Calculated properties

tetragonal Ruddlesden-Popper Hf₂Sr₃O₇ by PBE0 -> magnetization M 0.0 μ_B/atom